Simulation summary

[r²SCAN] MnPZr [P-62m, No. 189]: total spin moment per formula unit = 0.00 μB
[r2SCAN+U] Ga2Ni2O5 [P2, No. 3]: total spin moment per formula unit = 0.00 μB
[r2SCAN-L] Fe3Ta2V [R-3m, No. 166] (remark: doubtful; other calculations of this phase find no net moment): total spin moment per formula unit = 4.27 μB
[r²SCAN] KHgF3 [Pm-3m]: total spin moment per formula unit = 0.00 μB
[r²SCAN] AlNi6W [P4/mmm, No. 123]: total spin moment per formula unit = 0.00 μB
[r²SCAN] BaIrO4 [C2/c, No. 15] (remark: another spin order may be lower): total spin moment per formula unit = 1.00 μB
[r²SCAN] GeMg4O8Si [F-43m, No. 216]: total spin moment per formula unit = 0.00 μB
[r²SCAN] Be3SiTi2 [P63/mmc, No. 194]: total spin moment per formula unit = 1.71 μB
[r²SCAN] Bi2C4Hf3Ti3 [P3m1, No. 156]: total spin moment per formula unit = 0.00 μB
[GGA-PBEsol] Pt3Hg [P4/mmm]: total spin moment per formula unit = 0.00 μB
[r2SCAN+U] BiFe2ScO6 [R3]: total spin moment per formula unit = 0.00 μB
[r2SCAN+D4] Gd3Ga5O12 [Ia-3d] (remark: in its own antiferromagnetic order): total spin moment per formula unit = 0.00 μB
[r²SCAN] SiS [Pnma]: total spin moment per formula unit = 0.00 μB
[DFT-LDA] Ag4Mo [I4/m, No. 87] (remark: doubtful: the run may have ended in a false, metastable or unconverged electronic or spin state): total spin moment per formula unit = 0.00 μB
[r²SCAN] Nb2O8RuV [Immm, No. 71] (remark: doubtful; another spin order may be lower): total spin moment per formula unit = 0.64 μB
[GGA-PBE] K6AsI3 [P-31c]: total spin moment per formula unit = 0.00 μB
[r2SCAN+rVV10] SeSn2Te [P21, No. 4]: total spin moment per formula unit = 0.00 μB
[r2SCAN+rVV10] Ba3OPb [Imma, No. 74]: total spin moment per formula unit = 0.00 μB
[r²SCAN] spinel Al2CdS4 [Fd-3m, No. 227]: total spin moment per formula unit = 0.00 μB
[r²SCAN] C2N2NiZn [P-4m2, No. 115] (remark: the magnetic order is undecided): total spin moment per formula unit = 0.00 μB
[r²SCAN] Ba4S4SnTe [P21/m, No. 11]: total spin moment per formula unit = 0.00 μB
[PW91] MnO4V [Cmmm, No. 65]: total spin moment per formula unit = 3.34 μB
[PBE+D3] AlSc2 [P63/mmc, No. 194]: total spin moment per formula unit = 0.00 μB
[GGA-PBE] B2Co7Y3 [P63/mmc, No. 194] (remark: other calculations of this phase find no net moment): total spin moment per formula unit = 3.37 μB
[HSE] La23NaO48PV7 [Pm, No. 6] (remark: the magnetic order is undecided): total spin moment per formula unit = 14.00 μB
[r2SCAN+rVV10] Sc2HfN3 [C2/m]: total spin moment per formula unit = 0.00 μB
[r2SCAN+rVV10] BaP2S8U [P42/mbc, No. 135]: total spin moment per formula unit = 2.00 μB
[mBEEF] AsLa4Te2Ti [P2/m, No. 10] (remark: another spin order may be lower): total spin moment per formula unit = 6.15 μB
[PBE0] KMg(CO3)(HCO3)·H2O [P21, No. 4]: total spin moment per formula unit = 0.00 μB
[DFT-LDA] CoMo3Rh2 [P-6m2, No. 187]: total spin moment per formula unit = 0.24 μB
[GGA-PBEsol] Cs2NaGaH6 [Fm-3m]: total spin moment per formula unit = 0.00 μB
[r²SCAN] CoRu3 [P-6m2, No. 187] (remark: the magnetic order is undecided): total spin moment per formula unit = 0.00 μB